BeZnSTe (R3m)
functional: LDA
unit cell volume (hexagonal axes): 242.3 Å³
number of formula units Z: 3
volume per atom: 20.19 Å³

Li2Pb2Se3 (C2/m)
functional: r²SCAN+SOC
volume of the conventional unit cell: 362.8 Å³
number of formula units Z: 2

BaZn3Si (P4/nmm)
functional: PBEsol
volume of the unit cell: 203.6 Å³
number of atoms in the cell: 10

half-Heusler HfPdSn (F-43m)
functional: SCAN
unit cell volume: 247.6 Å³
number of atoms in the cell: 12